First-principles data

ScAl4As5 (I-4)
functional: SevenNet-l3i5 (machine-learned potential)
unit cell volume (Z = 2): 491.2 Å³

SrPbTi2O6 (P4mm)
functional: SevenNet-l3i5 (machine-learned potential)
unit cell volume: 128.1 Å³
number of atoms in the cell: 10

tetragonal CoSe (P4/nmm)
functional: r2SCAN
unit cell volume (Z = 2): 77.32 Å³

Fr2Ac3SbPo4 (R-3m)
functional: r²SCAN+rVV10
unit cell volume (hexagonal axes, 30 atoms): 1404 Å³

HgGa2Se2 (R-3m)
functional: r²SCAN+rVV10
unit cell volume (hexagonal axes, Z = 3): 396.6 Å³

Sn (Pm-3m)
functional: PBEsol
unit cell volume (1 atom): 27.93 Å³

L12 ScAl3
functional: r2SCAN
unit cell volume: 68.20 Å³
number of formula units Z: 1
volume per atom: 17.05 Å³

ordered Ba0.25Sr0.75O (Pm-3m)
functional: r2SCAN
unit cell volume: 146.5 Å³
number of atoms in the cell: 8

zincblende SiGe
functional: r2SCAN
unit cell volume: 170.5 Å³
number of formula units Z: 4

NiCr2SnO6 (R3)
functional: r2SCAN
unit cell volume (hexagonal axes): 311.5 Å³
number of formula units Z: 3

Co4NiPt4Cu (Cm)
functional: PET-OMat-S (machine-learned potential)
unit cell volume (20 atoms): 262.5 Å³
volume per atom: 13.13 Å³

CaTeF6 (R3m)
functional: r²SCAN0
unit cell volume (hexagonal axes, Z = 3): 433.0 Å³
volume per atom: 18.04 Å³